calcium scandium copper carbide (CaSc2CuC4) (Immm) was studied in PBE, where its conventional cell volume (Z = 2) equals 201.9 Å³.
Within PBEsol, the Pt-Pd-Al compound Pt8PdAl2 (C2/m) is found to have a conventional cell volume of 323.4 Å³, a number of atoms in the cell of 22 and a volume per atom of 14.70 Å³.